Calculated properties

Sn₂SbO₆ (P4₂/mnm, No. 136)
functional: DFT (r2SCAN)
5p-projected electron count per Sb site in the occupied bands: 1.2
centre of gravity of the occupied Sb 5p states with respect to the Fermi energy: -7.47 eV
2p-projected electron count per O site in the occupied bands: 5.0
centre of gravity of the occupied O 2p states with respect to the Fermi energy: -5.72 eV

NiMnS₃ (R3̄, No. 148)
functional: DFT (r2SCAN)
elastic tensor component C11: 176 GPa
elastic tensor component C12: 47.7 GPa
elastic tensor component C13: 58.4 GPa
elastic tensor component C33: 150 GPa
elastic tensor component C44: 65.2 GPa
elastic tensor component C14: -5.5 GPa

YPbSnGe (Cmcm)
functional: DFT (r2SCAN)
V/N: 25.6 Å³/atom

V₅WSi₂ (P4̄m2, No. 115)
functional: DFT (r2SCAN)
average QTAIM charge of V: 0.62 e
average QTAIM charge of W: -0.63 e
average QTAIM charge of Si: -1.23 e

Ti₂RhPtCu₂Al₂ (P4̄m2, No. 115)
functional: DFT (r2SCAN)
V/N: 14.1 Å³/atom

SrAgBiF₆ (P4₂nm, No. 102)
functional: r2SCAN shifted to the HSE06 gap
static refractive index n(0): 1.57
high-frequency dielectric constant: 2.47
refractive index at 589 nm: 1.59
long-wavelength birefringence: 0.035
589 nm birefringence: 0.036
Abbe number: 44

cubic indium oxide, Mg on the In site complexed with a vacancy on the O sublattice (Mg_In–V_O)
functional: DFT (r2SCAN)
complex binding energy (positive means attraction) for Mg_In′ + V_O•• → (Mg_In–V_O)•: 1.08 eV

Pb₂OF₂ (P4₂/nmc, No. 137)
functional: DFT (r2SCAN)
heat of formation: -2.05 eV atom⁻¹